Computed values

When Co₃Ni₁₂Ir (P4/mmm) is calculated with r²SCAN, the average Co Bader charge is 0.23 e, the average Ni Bader charge is -0.01 e and the average Ir Bader charge is -0.55 e.

We ran r2SCAN+U on Ba2Ni(BO3)2 (C2/m) and found that its B/G is 3.38, its longitudinal sound velocity is 4.99 km/s, its sound velocity v_T (shear mode) is 2.30 km/s, its mean sound velocity v_m is 2.59 km/s, its Θ_D is 333 K and its minimum lattice thermal conductivity is 1.0 W m-1 K-1.